First-principles data

La-Ag compound La6Ag5 (No. 71) by r2SCAN meta-GGA → states at the Fermi level per eV per atom of its element (La 5d) 1.51, states at the Fermi level per eV per atom of its element (La 4f) 0.14, states at the Fermi level per eV per atom of its element (Ag 4d) 0.090
Th-Pb compound Th7Pb (No. 225) by r2SCAN meta-GGA → states at the Fermi level per eV per atom of its element (Th 6d) 0.99, states at the Fermi level per eV per atom of its element (Th 5f) 0.43, states at the Fermi level per eV per atom of its element (Pb 6s) 0.018, states at the Fermi level per eV per atom of its element (Pb 6p) 0.26
Sc-Ti-Pt compound ScTiPt6 (No. 123) by r2SCAN meta-GGA → states at the Fermi level per eV per atom of its element (Sc 3d) 0.065, states at the Fermi level per eV per atom of its element (Ti 3d) 0.14, states at the Fermi level per eV per atom of its element (Pt 5d) 0.51
FeCoZnGe (I-4m2) by r2SCAN meta-GGA → states at the Fermi level per eV per atom of its element (Fe 3d) 0.50, states at the Fermi level per eV per atom of its element (Co 3d) 0.70, states at the Fermi level per eV per atom of its element (Zn 3d) 0.011, states at the Fermi level per eV per atom of its element (Ge 4s) 0.022, states at the Fermi level per eV per atom of its element (Ge 4p) 0.15
Y-Pd-Zn compound Y6PdZn5 (No. 71) by r2SCAN meta-GGA → states at the Fermi level per eV per atom of its element (Y 4d) 0.97, states at the Fermi level per eV per atom of its element (Pd 4d) 0.13, states at the Fermi level per eV per atom of its element (Zn 3d) 0.015
RhSn (P63/mmc) by r2SCAN meta-GGA → states at the Fermi level per eV per atom of its element (Rh 4d) 0.33, states at the Fermi level per eV per atom of its element (Sn 5s) 0.051, states at the Fermi level per eV per atom of its element (Sn 5p) 0.28
Ca2PtSi3 (Fmmm) by r2SCAN meta-GGA → states at the Fermi level per eV per atom of its element (Ca 3d) 0.25, states at the Fermi level per eV per atom of its element (Pt 5d) 0.20, states at the Fermi level per eV per atom of its element (Si 3p) 0.35
Hf-Co-Ni-Ga compound HfCoNiGa (No. 216) by r2SCAN meta-GGA → states at the Fermi level per eV per atom of its element (Hf 5d) 0.31, states at the Fermi level per eV per atom of its element (Co 3d) 0.10, states at the Fermi level per eV per atom of its element (Ni 3d) 0.20, states at the Fermi level per eV per atom of its element (Ga 4s) 0.006, states at the Fermi level per eV per atom of its element (Ga 4p) 0.12